Simulation summary

r²SCAN+rVV10 run on LaAgOS [P4/nmm] finished: unit cell volume = 148.0 Å³, number of atoms in the cell = 8
DFT-PBE run on Al2WTi [Pmmm] finished: unit cell volume = 62.82 Å³, number of formula units Z = 1, volume per atom = 15.70 Å³
DFT-PBEsol run on AuAl2 [I4/mcm] finished: unit cell volume (12 atoms) = 206.1 Å³
r²SCAN+rVV10 run on cristobalite-like boron phosphate finished: unit cell volume = 123.0 Å³, number of atoms in the cell = 12
DFT-PBEsol run on SnPt5P [P4/mmm] finished: unit cell volume (7 atoms) = 109.7 Å³, volume per atom = 15.67 Å³
hybrid DFT (HSE06) run on Al2ZnCuAu2Ti2 [P-4m2] finished: unit cell volume = 123.8 Å³, number of formula units Z = 1
r²SCAN+D3(BJ) run on YHCl2 [P6_3/mmc] finished: unit cell volume = 156.4 Å³, number of atoms in the cell = 8
r²SCAN+rVV10 run on La3NbS5 [Cm] finished: unit cell volume (Z = 10) = 2052 Å³
r²SCAN+rVV10 run on Au2Nb [P6/mmm] finished: unit cell volume = 51.00 Å³, number of atoms in the cell = 3
optPBE-vdW run on scheelite-type BaWO4 [I41/a] finished: unit cell volume (Z = 4) = 415.0 Å³, volume per atom = 17.29 Å³
DFT (r2SCAN) run on BiAg3F6 [P2_1/c] finished: unit cell volume = 318.6 Å³, number of formula units Z = 2
DFT (r2SCAN) run on Al4GeC2 [P2_1] finished: unit cell volume = 459.8 Å³, number of formula units Z = 4